Mg₃FeSi₂O₈ in Pmc2₁, at 600 K; r²SCAN+U; phonon thermal conductivity (κph): 4.0 W/m-K; isotopically pure κph: 4.0 W/m-K; lattice thermal conductivity at a crystallite size of 100 nm: 3.4 W/m-K; phononic thermal diffusivity: 1.1 mm²/s; constant-volume volumetric heat capacity ρc_v: 3.50 MJ/(m³ K); heat-capacity-weighted anharmonic linewidth (% of frequency): 3.2